{"compound": "Li3Mn3Ti2O10", "space_group": "P-1", "method": "a learned potential, harmonic, at constant volume, without any electrons' part, on a structure that the potential relaxed and DFT didn't", "constant-volume heat capacity C_V at 298 K (MLIP, harmonic approximation) [J/(mol K)]": 331}
{"compound": "In24MoAs7Te24", "space_group": "Cm", "system": "element: Mo", "method": "a learned potential, harmonic, at constant volume, without any electrons' part, on a structure that the potential relaxed and DFT didn't", "constant-volume heat capacity C_V at 298 K (MLIP, harmonic approximation) [J/(mol K)]": 1350}
{"compound": "Pb7Sb2F20", "space_group": "C2/m", "method": "a learned potential, harmonic, at constant volume, without any electrons' part, on a structure that the potential relaxed and DFT didn't", "constant-volume heat capacity C_V at 298 K (MLIP, harmonic approximation) [J/(mol K)]": 664}
{"compound": "Ag2InAlSe4", "space_group": "I-4", "method": "a learned potential, harmonic, at constant volume, without any electrons' part, on a structure that the potential relaxed and DFT didn't", "constant-volume heat capacity C_V at 298 K (MLIP, harmonic approximation) [J/(mol K)]": 187.2}